Computed values

ramsdellite MnO2 (space group Pnma) was studied in r²SCAN+U, where its maximum altermagnetic spin splitting equals 0.23 eV, its average AM spin splitting equals 0.028 eV and its E(lowest non-altermagnetic order) − E(lowest altermagnetic order) equals 7.1 meV per magnetic atom.
NaNiO2 (space group Pna21) was studied in r²SCAN+U, where its maximum altermagnetic spin splitting equals 0.18 eV, its average AM spin splitting equals 0.025 eV and its E(lowest non-altermagnetic order) − E(lowest altermagnetic order) equals 31.2 meV per magnetic atom.